Computed values

[r²SCAN+rVV10] La(111)/ScN(001) interface: metal–substrate distance = 2.59 Å
[r²SCAN+rVV10] Pt(111)/NaTaO3(010) interface: metal–substrate distance = 2.26 Å
[r²SCAN+rVV10] TiN(001) on Zr-ended SrZrO3(010) (orthorhombic perovskite structure): metal–substrate distance = 2.11 Å
[r²SCAN+rVV10] Rh(111)/ZrSiO4(100) interface: metal–substrate distance = 2.01 Å